Task: estimate the DFT (r2SCAN) result for Hf5Ru6Sn (Immm).
Answer: DOS at the Fermi level 0.076 per eV per atom

Q: What does DD-RSH-CAM give for Zn on W's site in Zn3WN4 (Pmn21)?
A: The (3−/4−) thermodynamic transition level above the valence band edge is 3.17 eV and the (3−/4−) thermodynamic transition level below the conduction band edge is 1.04 eV.

Q: What does DFT (r2SCAN) give for Sr3Pd20Si6 (Fm-3m)?
A: The imaginary part of the interband dielectric function at 3 eV is 11 and the imaginary part of the interband dielectric function at 5 eV is 5.3.

Task: estimate the hybrid DFT (HSE06) result for orthorhombic Sc2Mo3O12.
Answer: computed VBM–CBM gap 5.22 eV

Task: estimate the DFT (r2SCAN) result for TaVO3F4 (Pm).
Answer: ΔHf -3.05 eV per atom

Q: What does DFT (r2SCAN) give for Cd3In2O6 (R3m)?
A: The volume per atom is 15.0 A^3/atom.

Task: estimate the r2SCAN with spin–orbit coupling result for Ag5Hg4P8Cl5 (C2/m).
Answer: hole-band spin splitting 0.00 meV, linear spin-splitting coefficient for holes 0.00 eV Å, energy separation of the spin-split conduction bands 0.00 meV and conduction band spin splitting parameter αc 0.00 eV Å

Q: What does r2SCAN with the coupling to phonons give for Zr5O2N5 (C2/m)?
A: The r2SCAN Sommerfeld coefficient is 3.39 mJ/(mol K²).

Q: What does an optimally tuned hybrid with spin-orbit coupling give for SrSeO4 (P21/c)?
A: The computed VBM–CBM gap is 7.61 eV.

Q: What does DFT-PBEsol give for Ru3Ir3Co (R3m)?
A: The lowest optical phonon frequency at Γ (imaginary shown as negative) is 62.03 cm⁻¹.

Q: What does DFT (r2SCAN) give for Zn4AsNBr2 (I-4)?
A: The 3d orbital population per Zn atom (occupied states) is 10, the barycentre of the filled part of the Zn 3d band referenced to the valence band edge Ev is -6.07 eV, the 4s orbital population per As atom (occupied states) is 1.8, the barycentre of the filled part of the As 4s band referenced to the valence band edge Ev is -10.08 eV, the 4p orbital population per As atom (occupied states) is 4.6 and the barycentre of the filled part of the As 4p band referenced to the valence band edge Ev is -1.50 eV.

Q: What does DFT (r2SCAN) give for K3SiH7 (P4/mbm)?
A: The hole conductivity effective mass (directional harmonic mean) is 1.590 m0.

Task: estimate the PET-MAD-S 1.6 (machine-learned potential) result for K5CuSbAs (R3m).
Answer: lowest optical phonon frequency at Γ (imaginary shown as negative) 50.10 cm⁻¹

Q: What does r2SCAN+rVV10 give for Sn5Se6 (C2/m)?
A: The crystallographic density Dx is 5.92 g cm⁻³, the formation energy ΔEcp relative to the most competing phases is 44 meV atom⁻¹, the cohesion energy is 3.45 eV per atom and the D(EF) is 0.34 per eV per atom.

Q: What does r2SCAN+rVV10 give for TaVZr2Se8 (P-1)?
A: The ΔHf is -1.21 eV per atom.

Task: estimate the r2SCAN+rVV10 with HSE06 band edges result for the Y2SiO5 (001)/Ru (0001) interface.
Answer: Ec − EF at the interface 3.06 eV